* Al₂CoCu (space group P4/mmm, no. 123): r²SCAN volume of the conventional unit cell 48.19 Å³, number of formula units Z 1
* half-Heusler TiPdSn: r2SCAN+rVV10 volume of the unit cell (12 atoms) 232.6 Å³